green phase BaTm₂CuO₅ by DFT (PBEsol) → cell volume V (36 atoms) 464.8 Å³
trigonal Sn₃P₂Se₆ (space group P-3) by PET-MAD-S 1.6 (machine-learned potential) → cell volume V 303.1 Å³, number of atoms in the cell 11, volume per atom 27.56 Å³
Ra2LuPaO6 (space group Fm-3m) by DFT (r2SCAN) → cell volume V (Z = 4) 679.2 Å³
tetragonal TiAgGe₂ (space group P4/nmm) by BEEF-vdW → cell volume V 136.9 Å³, number of atoms in the cell 8
tetragonal PtCo₂CuRu₄ (space group P4mm) by SevenNet-l3i5 (machine-learned potential) → cell volume V (8 atoms) 104.0 Å³
rhombohedral GaIn₆P₇ (space group R3m) by DFT (PBEsol) → cell volume V (hexagonal axes, Z = 3) 1035 Å³
Bi2O3 (space group Fd-3m) by DFT (r2SCAN) → cell volume V 1450 Å³, number of formula units Z 16, volume per atom 18.12 Å³
Pb3Cd2S5 (space group I4/mmm) by DFT (PBEsol) → cell volume V (Z = 2) 469.3 Å³
tetragonal PbCaZr₂O₆ (space group I-42m) by AM05 → cell volume V 269.7 Å³, number of atoms in the cell 20
tetragonal Mo₃Sn (space group P4/mmm) by N12 → cell volume V (4 atoms) 65.90 Å³
cubic Ta₂MoZn (space group Fm-3m) by PET-OMAD-S (machine-learned potential) → cell volume V 257.4 Å³, number of formula units Z 4
tetragonal Cu₅Cl₄Br (space group I4/mmm) by DFT (PBE) → cell volume V 358.7 Å³, number of formula units Z 2, volume per atom 17.94 Å³